## As4 Pd1 Pt3 Sr2 (P-4m2, tetragonal)
r2SCAN results
formation energy relative to the convex hull: 54 meV/atom
atomisation energy per atom: 4.48 eV per atom
D(E_F): 0.59 per eV per atom
unenhanced Sommerfeld coefficient γ: 13.8 mJ/(mol K²)
crystal density: 9.69 g/cm³
formation energy with SOC: -0.846 eV per atom

## As2 Sc3 Se1 (Immm, orthorhombic)
r2SCAN results
formation energy relative to the convex hull: 0.0 meV/atom
atomisation energy per atom: 5.12 eV per atom
D(E_F): 0.30 per eV per atom
unenhanced Sommerfeld coefficient γ: 4.26 mJ/(mol K²)
crystal density: 4.92 g/cm³

## Hf1 Mn1 Rh2 (P4/mmm, tetragonal)
r2SCAN results
formation energy relative to the convex hull: 33 meV/atom
atomisation energy per atom: 5.91 eV per atom
D(E_F): 0.20 per eV per atom
unenhanced Sommerfeld coefficient γ: 1.92 mJ/(mol K²)
crystal density: 11.57 g/cm³
formation energy with SOC: -0.797 eV per atom

## Cr1 Na3 Sc3 Se8 (R-3m, rhombohedral)
r2SCAN results
formation energy relative to the convex hull: 50 meV/atom
atomisation energy per atom: 4.16 eV per atom
D(E_F): 0.24 per eV per atom
unenhanced Sommerfeld coefficient γ: 8.5 mJ/(mol K²)
crystal density: 4.14 g/cm³

## Co1 Sc8 Zn2 (C2/m, monoclinic)
r2SCAN results
formation energy relative to the convex hull: 28 meV/atom
atomisation energy per atom: 3.82 eV per atom
D(E_F): 0.56 per eV per atom
unenhanced Sommerfeld coefficient γ: 14.4 mJ/(mol K²)
crystal density: 4.00 g/cm³

## Nb5Ge3 (I4/mcm)
r2SCAN, quasi-harmonic to first order, at constant pressure, with the electrons' part, if any results
C_P (r²SCAN, T = 300 K): 191.2 J/(mol K)

## Al2 Ta1 Ti1 (P2/m, monoclinic)
PBEsol+DMFT results
Sommerfeld coefficient γ: 10.084 mJ/(mol K²)

## Ba2 Bi1 In1 P1 (P2_1/m, monoclinic)
r2SCAN+rVV10 results
formation energy relative to the convex hull: 83 meV/atom
atomisation energy per atom: 3.58 eV per atom
D(E_F): 0.51 per eV per atom
unenhanced Sommerfeld coefficient γ: 6.00 mJ/(mol K²)
crystal density: 5.59 g/cm³
formation energy with SOC: -0.940 eV per atom

## Mo2 P3 (P-6m2, hexagonal), ε_biax = +1.5% in the (0001) plane
PBEsol+DMFT results
Sommerfeld coefficient γ: 2.705 mJ/(mol K²)

## ordered Hf0.5Zr0.5P (P6_3mc, hexagonal)
r2SCAN results
formation energy relative to the convex hull: 0.0 meV/atom
atomisation energy per atom: 6.21 eV per atom
D(E_F): 0.29 per eV per atom
unenhanced Sommerfeld coefficient γ: 1.36 mJ/(mol K²)
crystal density: 7.51 g/cm³
formation energy with SOC: -1.500 eV per atom

## C1 Mo1 N1 Ta1 (Imm2, orthorhombic)
PBEsol+DMFT results
Sommerfeld coefficient γ: 0.324 mJ/(mol K²)

## Ti1 W1 (P2_1/m, monoclinic)
r2SCAN results
formation energy relative to the convex hull: 68 meV/atom
atomisation energy per atom: 6.31 eV per atom
D(E_F): 1.06 per eV per atom
unenhanced Sommerfeld coefficient γ: 5.02 mJ/(mol K²)
crystal density: 11.91 g/cm³
formation energy with SOC: 0.023 eV per atom